DFT results

According to r2SCAN meta-GGA, orthorhombic Pd₅Ge (No. 65) has an average imaginary part of the interband relative permittivity (800–2500 nm) of 54.

According to r2SCAN meta-GGA, YIrAl (Pbcm) has an average imaginary part of the interband relative permittivity (800–2500 nm) of 22.

According to r2SCAN meta-GGA, monoclinic Pd₂Pt₄Ag (No. 12) has an average imaginary part of the interband relative permittivity (800–2500 nm) of 81.

At the r2SCAN meta-GGA level, Nb4ZnSnC2 (P-6m2) shows an average imaginary part of the interband relative permittivity (800–2500 nm) of 40.

According to r2SCAN meta-GGA, cubic HgTl (No. 221) has an average imaginary part of the interband relative permittivity (800–2500 nm) of 9.9.

At the r2SCAN meta-GGA level, hexagonal HfTi₃Al₃ (No. 176) shows an average imaginary part of the interband relative permittivity (800–2500 nm) of 40.

At the r2SCAN meta-GGA level, tetragonal TiRhPdZn (No. 119) shows an average imaginary part of the interband relative permittivity (800–2500 nm) of 28.

According to r²SCAN+rVV10, monoclinic Ca₂YHfBi₄ (No. 10) has an average imaginary part of the interband relative permittivity (800–2500 nm) of 16.

At the r2SCAN meta-GGA level, tetragonal BaRhAl₄Si₂ (No. 123) shows an average imaginary part of the interband relative permittivity (800–2500 nm) of 28.

At the r²SCAN+rVV10 level, rhombohedral Ti₂Se₂S (No. 166) shows an average imaginary part of the interband relative permittivity (800–2500 nm) of 18.

According to r2SCAN meta-GGA, tetragonal LaMg₄In₂ (No. 136) has an average imaginary part of the interband relative permittivity (800–2500 nm) of 39.

At the r2SCAN meta-GGA level, rhombohedral Sc₈CAs₃Te₄ (No. 166) shows an average imaginary part of the interband relative permittivity (800–2500 nm) of 5.0.